First-principles data

SmCuSb2 [P4/nmm]
functional: DFT (r2SCAN)
ΔSC (no 4f moments): 0.026 meV
λL (no 4f moments): 46 nm
coherence length ξ neglecting 4f moments: 5000 nm
electronic heat capacity coefficient renormalised by electron-phonon coupling: 4.1 mJ/(K² mol of formula units)
electronic density of states N(EF) for both spin directions: 0.31 per eV per atom
free-carrier plasma frequency: 5.1 eV